DFT results

At the DFT-PBE level, IrCoSi<sub>2</sub> (Pmn2<sub>1</sub>, orthorhombic) shows a unit-cell volume of 105.1 Å³, a number of atoms in the cell of 8 and a volume per atom of 13.14 Å³.
At the DFT-PBE level, NbSiC<sub>2</sub> (Cm, monoclinic) shows a unit-cell volume of 285.6 Å³ and a number of atoms in the cell of 24.
According to HSEsol, ordered Sb<sub>0.5</sub>As<sub>0.5</sub>Bi<sub>3</sub> (R3m, rhombohedral) has a unit-cell volume (hexagonal axes, 24 atoms) of 787.7 Å³.
According to MACE-MPA-0 (machine-learned potential), KTlI<sub>2</sub> (R-3m, rhombohedral) has a unit-cell volume (hexagonal axes, Z = 3) of 551.0 Å³.
At the DFT-PBEsol level, MnFe3Co4P4 (Pm) shows a unit-cell volume of 126.6 Å³ and a number of formula units Z of 1.
At the PET-OMat-S (machine-learned potential) level, Hf3ZrRu4Co16 (P-43m) shows a unit-cell volume of 309.0 Å³, a number of atoms in the cell of 24 and a volume per atom of 12.88 Å³.
According to PET-MAD-S 1.6 (machine-learned potential), Si<sub>4</sub>GeC<sub>3</sub> (Cm, monoclinic) has a unit-cell volume of 200.3 Å³ and a number of atoms in the cell of 16.
According to DFT-HSE06, Ag<sub>2</sub>GeTe<sub>3</sub> (Cm, monoclinic) has a unit-cell volume (12 atoms) of 378.7 Å³.
At the HSE12s level, Ti<sub>3</sub>C<sub>2</sub>P (P6<sub>3</sub>/mmc, hexagonal) shows a unit-cell volume (Z = 2) of 137.8 Å³ and a volume per atom of 11.48 Å³.
At the DFT-r2SCAN level, CaYIr<sub>3</sub>Al (P-6m2, hexagonal) shows a unit-cell volume of 212.6 Å³ and a number of formula units Z of 2.
At the DFT-r2SCAN level, YFeNi2Ge2 (P-3m1) shows a unit-cell volume (Z = 1) of 92.70 Å³ and a volume per atom of 15.45 Å³.
At the AM05 level, NbRh (P4/mmm, tetragonal) shows a unit-cell volume (Z = 1) of 30.50 Å³ and a volume per atom of 15.25 Å³.